DFT results

- CuPt2S4 (P2/m, no. 10), n-type carriers: HSE06 + SOC highest power factor over relaxation time (with a coefficient of at least 100 microvolt per K, 300 K) 11 ×10¹⁰ W/(m K² s)
- MnCo3Ni2 (Amm2, no. 38): PET-OMat-S (machine-learned potential) lowest optical phonon at the zone centre (negative if imaginary) 130.3 cm⁻¹
- ZrCu2Zn (Fm-3m, no. 225): PBEsol with the coupling to phonons Sommerfeld coefficient γ 4.06 mJ/(mol K²)
- LaP3O9 (C222_1, no. 20), n-type carriers: r2SCAN + SOC (remark: The electrons are so heavy that they may hop rather than move in bands, which the calculation assumes) Seebeck coefficient at 300 K (doping 1e+18 per cm³) -775 μV/K, Seebeck coefficient at 300 K (doping 1e+19 per cm³) -576 μV/K, Seebeck coefficient at 300 K (doping 1e+20 per cm³) -377 μV/K, Seebeck coefficient at 300 K (doping 1e+21 per cm³) -171 μV/K
- YFe5Al (Pnma, no. 62): r2SCAN formation energy -0.07 eV per atom
- Ba7Ru4O15Br2 (R-3m): r2SCAN permittivity at 633 nm (ε1) 4.1, permittivity at 633 nm (ε2) 0.42
- HgGe2S2 (R-3m): r2SCAN+rVV10 field gradient Vzz (Ge) -6.58 ×10²¹ V/m², field gradient's asymmetry (Ge) 0.00, quadrupole coupling size (Ge) 31.2 MHz, highest NQR line (Ge) 5.20 MHz, field gradient Vzz (S) -4.96 ×10²¹ V/m², field gradient's asymmetry (S) 0.00
- LaPdCuAl (R3m, no. 160): r2SCAN electrons per atom (filled shells, La 5d) 2.1, band centre from the Fermi level (filled shells, La 5d) -2.26 eV, electrons per atom (filled shells, La 4f) 0.2, band centre from the Fermi level (filled shells, La 4f) -1.94 eV, electrons per atom (filled shells, Pd 4d) 9.3, band centre from the Fermi level (filled shells, Pd 4d) -3.61 eV